Calculated properties

According to the study of a defect in HSE06 (with r²SCAN+rVV10's lattice and size correction), He substituting for Mo in 2H-molybdenum disulfide has a HSE06 defect acceptor level above the VBM of 0.19 eV and a distance of the deepest charge transition level from the closer band edge, calculated with HSE06 of 0.60 eV.